Task: estimate the r2SCAN result for the Ba$_{3}$IrN$_{3}$(10$\bar{1}$0) surface (P6$_{3}$/m).
Answer: surface energy 0.54 J/m²